We ran r2SCAN on Sc₃CoAl₃Si₂ (#189) and found that its conventional cell volume is 147.7 Å³ and its number of formula units Z is 1.

We ran PET-OMat-S (machine-learned potential) on Hf₄Mo₃ (#12) and found that its cell volume is 265.8 Å³, its number of formula units Z is 2 and its volume per atom is 18.99 Å³.